Computed values

Task: estimate the r2SCAN+rVV10 result for C18H16CoN6O2S2 (space group P-1).
Answer: hole density of states mass 7.6 m_e, effective density of valence states at 300 K 5.2e+20 per cm³, distance to the next valence band of its spin 0.12 eV and distance to the valence top of the other spin 0.43 eV

Q: What does r2SCAN+rVV10 give for C14H12Ag2N2O4 (space group C2/c)?
A: The hole density of states mass is 9.6 m_e, the effective density of valence states at 300 K is 7.4e+20 per cm³ and the distance to the next valence band is 0.00 eV.

Task: estimate the r2SCAN result for CuH2Se2O6 (space group P21/c).
Answer: hole density of states mass 17 m_e, effective density of valence states at 300 K 1.7e+21 per cm³ and distance to the next valence band of its spin 0.00 eV

Q: What does r2SCAN+rVV10 give for C12H12CdN12 (space group P-1)?
A: The hole density of states mass is 13 m_e, the effective density of valence states at 300 K is 1.2e+21 per cm³ and the distance to the next valence band is 0.02 eV.

Task: estimate the r2SCAN+rVV10 result for C12H10N2O4SZn (space group C2/c).
Answer: hole density of states mass 6.0 m_e, effective density of valence states at 300 K 3.7e+20 per cm³ and distance to the next valence band 0.00 eV